DFT results

According to r²SCAN+rVV10, ScTl₅S₄ (C2/m, monoclinic) has an electron density of states mass of 0.93 m_e, an effective density of conduction states at 300 K of 2.3e+19 per cm³, a distance to the next conduction band of 0.94 eV, a hole mass of 0.53 m_e, a hole density of states mass of 0.56 m_e and an effective density of valence states at 300 K of 1.1e+19 per cm³.